Simulation summary

At the r2SCAN level, Cr5GaSe8 (C2/m, No. 12) shows a magnetic moment per formula unit of 15.00 μB.
At the r²SCAN+U level, Ru2CrSr6O12 (C2/m, No. 12) shows a magnetic moment per formula unit of 2.00 μB.
According to HSE06, NaFeTi3O8 (Cm) has a total spin moment of 0.00 μB per formula unit.
At the vdW-DF-cx level, NaCl-type CuI shows a magnetic moment of 0.00 μB per formula unit.
At the r²SCAN+U+rVV10 level, Sn2CoO2F3 (P21/c, No. 14) shows a total spin moment of 0.00 μB per formula unit.
At the r²SCAN+rVV10 level, SnV2NbO8 (Immm, No. 71) (remark: another spin order may be lower) shows a net magnetic moment of 3.0 μB per formula unit.
According to PBE+U, Na2MgMnF7 (Imma) (remark: another spin order may be lower) has a net magnetic moment per formula unit of 4.00 μB.
According to r²SCAN+rVV10, SnSi7 (P63mc, No. 186) has a net magnetic moment of 0.00 μB per formula unit.
At the r2SCAN level, Al6Co5Fe5Si4 (P4/m, No. 83) shows a net magnetic moment per formula unit of 0.24 μB.
At the r²SCAN+rVV10 level, Y3Ca2Te4Cl2 (P-3m1, No. 164) shows a net magnetic moment per formula unit of 0.00 μB.
At the r2SCAN level, Pd2CoLi (P-6m2, No. 187) shows a magnetic moment of 2.31 μB per formula unit.
According to r2SCAN, Cu2LiP (Fm-3m, No. 225) has a total spin moment per formula unit of 0.00 μB.
According to r2SCAN, Nb2SiCAs2 (P-4m2) has a magnetic moment of 0.00 μB per formula unit.
According to PBE0, AlAgSiO4 (R3c, No. 161) has a total spin moment of 0.00 μB per formula unit.
According to r2SCAN, AlPd6Se2 (I4mm, No. 107) has a total spin moment of 0.00 μB per formula unit.
According to PBEsol, Ta2Te (P4/nmm) has a magnetic moment of 0.00 μB per formula unit.